First-principles data

Crystal	Space group	Functional	Remark	Result
tetragonal HfMnMo₂	P4/nmm, tetragonal	DFT (r2SCAN)	-	unit cell volume (8 atoms) 132.6 Å³
γ′-Fe₃NPd	-	DFT (r2SCAN)	-	volume of the unit cell (5 atoms) 57.23 Å³
monoclinic GaAlO3	C2/m	CHGNet 0.3.0+D3(BJ) (machine-learned potential)	-	cell volume V 204.0 Å³; number of atoms in the cell 20; volume per atom 10.20 Å³
trigonal As₂CrNi	P3̄m1, trigonal	DFT (r2SCAN)	-	cell volume V 61.44 Å³; number of formula units Z 1
Al5N3As2	Cm	DFT-PBEsol	-	unit cell volume 286.7 Å³; number of atoms in the cell 20; volume per atom 14.34 Å³
tetragonal AsNbSi	P4/nmm, tetragonal	hybrid DFT (HSE06)	-	conventional cell volume (6 atoms) 95.51 Å³; volume per atom 15.92 Å³
1T-SiTe₂	P3̄m1, trigonal	optB86b-vdW	-	volume of the conventional unit cell (3 atoms) 83.07 Å³; volume per atom 27.69 Å³
ScP	P63/mmc	DFT (r2SCAN)	-	unit cell volume (Z = 4) 153.1 Å³; volume per atom 19.14 Å³
monoclinic Ga₃LiNi₈O₁₆	Pm, monoclinic	r²SCAN+U	-	unit cell volume 271.3 Å³; number of atoms in the cell 28; volume per atom 9.690 Å³
hexagonal PTcZr	P6̄2m, hexagonal	DFT (r2SCAN)	-	cell volume V 139.0 Å³; number of atoms in the cell 9
orthorhombic O₆RbRuTe	Imma, orthorhombic	DFT (r2SCAN)	-	unit cell volume (Z = 4) 518.4 Å³
orthorhombic CdCu₂PbS₂Se₂	Fmm2, orthorhombic	PET-OMat-S (machine-learned potential)	-	volume of the unit cell (Z = 4) 777.9 Å³; volume per atom 24.31 Å³
fluorite-type BaF₂	-	optB86b-vdW	-	unit-cell volume (Z = 4) 236.4 Å³
perovskite O₃SnSr	Pnma, orthorhombic	r²SCAN+rVV10	-	unit cell volume 262.8 Å³; number of formula units Z 4
trigonal S₂TaTe₂W	P3m1, trigonal	r²SCAN+D3(BJ)	-	unit cell volume (12 atoms) 263.9 Å³
tetragonal S₂Sn	I4̄2d, tetragonal	MACE-MPA-0 (machine-learned potential)	-	cell volume (Z = 4) 356.8 Å³; volume per atom 29.74 Å³
monoclinic Cl₄In₂Zn	C2/m, monoclinic	r²SCAN+rVV10	-	volume of the conventional unit cell 352.2 Å³; number of formula units Z 2
monoclinic AlBBaO₄	Cm, monoclinic	DFT (r2SCAN)	-	cell volume 189.6 Å³; number of formula units Z 2
tetragonal Al₂Cu₂Nb₂NiRh	P4̄m2, tetragonal	hybrid DFT (HSE06)	-	cell volume (Z = 1) 111.9 Å³
orthorhombic KN₂Nb₃O₄	Amm2, orthorhombic	r²SCAN+rVV10	-	unit-cell volume (Z = 2) 314.2 Å³
monoclinic CoFe₂Pt₃	C2/m, monoclinic	DFT (r2SCAN)	-	cell volume V 165.5 Å³; number of formula units Z 2; volume per atom 13.79 Å³
tetragonal ordered Sc₀.₅Ga₀.₅N	I4₁/amd, tetragonal	DFT-PBE	-	unit cell volume 173.0 Å³; number of atoms in the cell 16; volume per atom 10.81 Å³
hexagonal CdF₆Pb₂	P6̄2m, hexagonal	hybrid DFT (HSE06)	-	volume of the conventional unit cell 128.5 Å³; number of formula units Z 1
rhombohedral Ag₂Br₆MnSn	R3̄, rhombohedral	DFT-PBEsol	-	unit-cell volume (hexagonal axes) 817.0 Å³; number of atoms in the cell 30
trigonal AgFe₂Ge	P3, trigonal	DFT (r2SCAN)	-	cell volume V 1030 Å³; number of formula units Z 18; volume per atom 14.30 Å³
monoclinic Al₆CuRu₂	C2/m, monoclinic	MACE-MPA-0 (machine-learned potential)	-	unit cell volume (Z = 2) 249.5 Å³
SnBi2Te4	R-3m	GFN1-xTB (tight binding)	-	cell volume V (hexagonal axes) 607.2 Å³; number of formula units Z 3
Ga5P4As	Cm	PET-OMAD-S (machine-learned potential)	-	cell volume V 411.7 Å³; number of formula units Z 2; volume per atom 20.59 Å³
triclinic BaCu₈P₄	P1̄, triclinic	DFT-PBEsol	doubtful: it relaxed to a cell whose proportions differ from the given one's by over 8%	unit cell volume 192.4 Å³; number of formula units Z 1
SrCdSnH2	P3m1	MACE-MPA-0 (machine-learned potential)	-	conventional cell volume 95.58 Å³; number of formula units Z 1
triclinic Co₃GeNiSi₃Ti₂	P1, triclinic	r²SCAN+rVV10	-	volume of the conventional unit cell (10 atoms) 127.7 Å³
orthorhombic Ba	Cmcm, orthorhombic	DFT (r2SCAN)	-	unit cell volume 258.0 Å³; number of atoms in the cell 4